Gd(SeO3)Cl [Pnma] by r²SCAN -> energy above hull 0.0 meV/atom, cohesive energy 4.91 eV/atom, density 4.61 g/cm³
CsHgF6 [C2/m] by r²SCAN -> energy above hull 54 meV/atom, cohesive energy 2.23 eV/atom, density 4.67 g/cm³, formation energy with spin-orbit coupling -1.454 eV/atom
C15H10Cl3HgN3O [P-1] by r2SCAN+rVV10 -> energy above hull 275 meV/atom, cohesive energy 5.01 eV/atom, density 2.45 g/cm³, formation energy with spin-orbit coupling -0.132 eV/atom
Cs2HfBrCl5 [I4mm] by r2SCAN+rVV10 -> energy above hull 2 meV/atom, cohesive energy 4.14 eV/atom, density 4.16 g/cm³, formation energy with spin-orbit coupling -2.329 eV/atom
CsCeMnSe3 [Cmcm] by r2SCAN+rVV10 -> energy above hull 6 meV/atom, cohesive energy 4.46 eV/atom, density 4.85 g/cm³
Ba2UMoO6 [Fm-3m] by r2SCAN+U -> energy above hull 0.0 meV/atom, density 7.57 g/cm³
TlIrCl6 [R-3m] by r2SCAN+rVV10 -> energy above hull 113 meV/atom, cohesive energy 3.01 eV/atom, density 4.22 g/cm³, formation energy with spin-orbit coupling -0.779 eV/atom
TlFe2I8 [C2/m] by r2SCAN+U+rVV10 -> energy above hull 107 meV/atom, density 4.95 g/cm³, formation energy with spin-orbit coupling -0.254 eV/atom
Ca4AsS2Br [I4/mmm] by r2SCAN+rVV10 -> energy above hull 42 meV/atom, cohesive energy 4.55 eV/atom, density 3.18 g/cm³
Mn2CrTi3(PO4)6 [R3] by r2SCAN+U -> energy above hull 0.0 meV/atom, density 3.27 g/cm³
Pb2P2O7 [P-1] by r²SCAN -> energy above hull 0.0 meV/atom, cohesive energy 5.08 eV/atom, density 6.29 g/cm³, formation energy with spin-orbit coupling -2.074 eV/atom [measured: density = 6.52 g/cm³]
NaUI4Cl2 [C2] by r2SCAN+U -> energy above hull 56 meV/atom, density 4.34 g/cm³
Na2Ti2As2O [I4/mmm] by r²SCAN -> energy above hull 0.0 meV/atom, cohesive energy 4.31 eV/atom, density 4.06 g/cm³
Bi2Sn3Te6 [R-3m] by r2SCAN+rVV10 -> energy above hull 3 meV/atom, cohesive energy 3.05 eV/atom, density 7.00 g/cm³, formation energy with spin-orbit coupling -0.238 eV/atom
BaMnCl5 [Cc] by r2SCAN+U+rVV10 -> energy above hull 12 meV/atom, density 3.54 g/cm³
FrLuSe2 [R-3m] by r2SCAN+rVV10 -> energy above hull 0.0 meV/atom, density 7.35 g/cm³, formation energy with spin-orbit coupling -1.923 eV/atom
scandium tellurite (Sc2(TeO3)3) [P2_1/c] by r²SCAN -> energy above hull 7 meV/atom, cohesive energy 4.97 eV/atom, density 4.82 g/cm³, formation energy with spin-orbit coupling -2.073 eV/atom
CsRbPuBr6 [Cc] by r2SCAN+U -> energy above hull 6 meV/atom, density 4.61 g/cm³
Sr2Fe2OS2F2 [I4/mmm] by r²SCAN -> energy above hull 23 meV/atom, cohesive energy 4.99 eV/atom, density 4.62 g/cm³
C26H28CoF2N4O10 [P-1] by r2SCAN+rVV10 -> energy above hull 189 meV/atom, cohesive energy 4.95 eV/atom, density 1.68 g/cm³
Tl3MnIn3I8 [R-3m] by r2SCAN+U+rVV10 -> energy above hull 67 meV/atom, density 5.22 g/cm³, formation energy with spin-orbit coupling -0.562 eV/atom
Ba2Ca2Bi2Se [I4/mmm] by r2SCAN+rVV10 -> energy above hull 34 meV/atom, cohesive energy 3.84 eV/atom, density 5.36 g/cm³, formation energy with spin-orbit coupling -1.442 eV/atom
half-Heusler magnesium silver antimonide by r²SCAN -> energy above hull 35 meV/atom, cohesive energy 2.63 eV/atom, density 5.71 g/cm³, formation energy with spin-orbit coupling -0.251 eV/atom
NaFe2I2Br6 [P-1] by r2SCAN+U+rVV10 -> energy above hull 135 meV/atom, density 3.60 g/cm³, formation energy with spin-orbit coupling -0.664 eV/atom